Mo$_3$W$_3$Cs$_2$Te$_3$Se$_3$ in P-6 was studied in r2SCAN+rVV10, where its net moment per formula unit equals 0.00 μB.
Within DFT-r2SCAN, InRh$_4$La$_2$Sb$_3$ in P-4m2 is found to have a total spin moment of 0.82 μB/formula unit.
Fe$_3$MnNb$_2$ in P6$_3$/mmc was studied in DFT-r2SCAN, where its total magnetic moment equals 2.13 μB per formula unit.
Sn$_3$PO$_4$F$_3$ in R3 was studied in DFT-r2SCAN, where its total spin moment per formula unit equals 0.00 μB.